## RbLi6IrO6 (R-3m)
r2SCAN meta-GGA results
ΔE to next VB (same spin): 0.34 eV

## Ba2SrAlO (P4/mmm)
r2SCAN+rVV10 results
PDOS(E_F) of barium 5d orbitals per eV per atom of Ba: 0.33
PDOS(E_F) of strontium 4d orbitals per eV per atom of Sr: 0.25
PDOS(E_F) of aluminum 3p orbitals per eV per atom of Al: 0.72
PDOS(E_F) of oxygen 2p orbitals per eV per atom of O: 0.003

## InPO4 (F-43m)
DFT-LDA results
ΔH_f: -2.16 eV atom⁻¹

## YTa3O9 (P2_1/m), temperature: 300, mass of: Y, mass: 175.0
Boltzmann equation in r2SCAN, with Y's mass set to 175 results
share of κ_lat due to interband phonon tunnelling at 300 K (r2SCAN, Boltzmann equation, mass substitution on one element): 9.99 %
relative weight of four-phonon processes in the scattering of heat-conducting phonons at 300 K after changing the mass of one atomic species (r2SCAN Boltzmann transport): 5.9 %
phonon mean free path at 50% cumulative lattice thermal conductivity at 300 K (BTE, r2SCAN, one element's mass changed): 18.6 nm
r2SCAN phonon thermal conductivity in the a direction at 300 K from Boltzmann transport theory with one element's mass artificially altered: 4.93 W/m·K
b-axis lattice thermal conductivity at 300 K (BTE, r2SCAN) with the atomic mass of one element changed: 7.96 W/m·K
r²SCAN Boltzmann transport lattice thermal conductivity κ_lat along c at 300 K with an artificial mass for one element: 4.71 W/m·K

## Ca(111) in contact with tetragonal zirconia-type HfO2(101)
r2SCAN+rVV10 results
remark: this method failed its lab check
work of separation: 1.07 J/m2
adhesion work (no more than twice the surface energy of the metal): 1.07 J/m2
contact angle θ: 25 °

## Na3MnPu2Te6 (C2/m)
r2SCAN+rVV10 results
magnetic moment at the Mn site: 4.46 μ_B
magnetic moment at the Pu site: 4.80 μ_B

## TlAgS (Pnma), (001) slab, top layer Ag, then S, from the bulk band edges
HSE06 hybrid DFT results
surface EA: 3.12 eV

## TaRu3 (P-6m2)
r2SCAN meta-GGA results
bulk modulus B: 284 GPa

## AuCu4Sb (F-43m)
PET-OMat-S (machine-learned potential) results
longitudinal sound velocity v_l (polycrystalline): 3.918 km s⁻¹
transverse acoustic velocity v_T in polycrystalline form: 1.804 km s⁻¹
θ_D^el: 246.5 K

## Pd2AuSb (P4/mmm)
r2SCAN meta-GGA results
electric field gradient (EFG) V_zz at palladium nuclei: -2.63 ×10²¹ V/m²
EFG asymmetry (Pd): 0.00
magnitude of e²qQ/h at the Pd site: 42.0 MHz
highest nuclear quadrupole resonance frequency of palladium: 12.6 MHz
electric field gradient (EFG) V_zz at antimony nuclei: 1.78 ×10²¹ V/m²
EFG asymmetry (Sb): 0.00

## Fe3ScO6 (C2/c)
r2SCAN meta-GGA results
noncollinear (NCL) energy gain ΔE vs. the lowest collinear (CL) state: 0.0 meV per magnetic atom
energy gain of noncollinear order at fixed geometry: 0.0 meV per magnetic atom
noncoplanar stabilization energy relative to the most stable coplanar or collinear spin configuration: 0.0 meV per magnetic atom
stabilization energy of the most stable spin configuration found, collinear or not, relative to the trial's own configuration: 0.0 meV per magnetic atom
net magnetisation per magnetic atom with non-collinear spins allowed: 0.00 μ_B
net magnetization μ₀M with unconstrained spin directions: 0.00 T

## Ca2Pd2Pt (Immm)
r2SCAN meta-GGA results
avg. Bader vol. (Ca): 13.8 Å^3
avg. Bader vol. (Pd): 23.8 Å^3
avg. Bader vol. (Pt): 28.8 Å^3

## Mg2Ga8Al (P4/mmm)
r2SCAN meta-GGA results
magnitude of e²qQ/h at the Al site: 0.351 MHz
highest nuclear quadrupole resonance frequency of aluminum: 0.105 MHz

## Ag2MgGeS2Te2 (Fmm2)
MS0 results
remark: doubtful: it includes the strain energy of another functional's geometry
ΔH_f: -0.39 eV atom⁻¹

## Hf4Fe3Ir (Pmmm)
r2SCAN meta-GGA results
nearest-neighbour Hf–Fe distance: 2.68 angstrom
nearest-neighbour Hf–Ir distance: 2.76 angstrom

## PdAuF5 (P-1)
r2SCAN meta-GGA results
maximum sphere-projected spin moment: 1.25 μ_B

## CsAcSeTe (R3m), -2.4% uniaxial strain along [0001]
HSE06+BSE results
exciton binding energy (lowest direct state): 0.379 eV
lowest dipole-allowed exciton energy: 2.672 eV
index of refraction at 589 nm (excitons included): 2.681

## LiBeTiF7 (R3)
the RPA on the volume (on r2SCAN's orbitals) results
equilibrium volume V_0 within the random phase approximation (RPA): 15.04 A^3/atom

## Na4IrO5 (P-1)
r2SCAN shifted to the HSE06 gap results
n_∞: 2.20
electronic dielectric constant: 4.83
real part of the complex refractive index at 589 nm: 2.59
birefringence Δn at long wavelengths: 0.185
birefringence at 589 nm: 0.334
absorption threshold for vertical transitions at α = 1 μm⁻¹: 2.26 eV

## Ba2Zn3GaAl4 (P-4m2)
r2SCAN meta-GGA results
width of the hyperbolic region: 0.00 eV
mean imaginary part of the interband dielectric function from 800 to 2500 nm: 22

## LiGeNO (Pmmn)
TASK results
calculated band-gap energy: 3.39 eV

## LaBiO4 (I4_1/a)
r2SCAN + SOC results
intrinsic electrical conductivity divided by the relaxation time at 900 K: 0.00054 ×10¹⁸ per Ω m s

## NaBS2 (R-3c), hydrogen interstitial
r2SCAN with HSE06 band edges results
(+/−) defect level above the top of the valence band: 1.50 eV
(+/−) defect level below the bottom of the conduction band: 1.99 eV

## SrIrPdIn2 (P4/nmm), 193Ir Mössbauer spectrum
r2SCAN meta-GGA results
δ(Ir) relative to metallic Ir: 0.43 mm/s

## Tb3ONSe2 (C2/m), carbon substitutional on oxygen, defect formation energy minimized over growth conditions
r2SCAN with HSE06 band edges results
remark: further charges may be stable
midgap formation energy: 3.17 eV

## Ca2GaSbSe5 (Cmc2_1)
r2SCAN+rVV10 results
electron density-of-states effective mass: 0.28 m_0
effective density of states in the conduction band at 300 K: 3.7e+18 cm⁻³
CB1–CB2 separation: 0.45 eV
effective hole mass: 0.49 m_0
effective hole mass for density of states calculations: 0.75 m_0
effective density of states at the valence band edge at 300 K: 1.6e+19 cm⁻³

## YZrGe (P4/nmm)
PET-OMAD-S (machine-learned potential) results
ΔH_f: -0.80 eV atom⁻¹

## CuNiGe2O6 (C2/c)
r2SCAN+U results
electron effective mass: 8.50 m_0

## K2NpI4Cl2 (C2/m), 237Np Mössbauer spectrum
r2SCAN meta-GGA results
Np isomer shift relative to NpAl2: -1 mm/s

## Zr2Ti2C3 (C2/m)
DFT (PBEsol) results
mean density of states in a window of roughly ±0.2 eV centred on E_F: 0.436 states/eV per atom

## Ca2IrInO6 (C2/m), with the lattice vectors of Sr2IrInO6
r2SCAN meta-GGA results
magnetic moment: 0.20 μB/atom

## CsKFeBr4 (P-1)
r2SCAN+U+rVV10 results
average iron spin moment with its induced spin polarisation included: 4 μ_B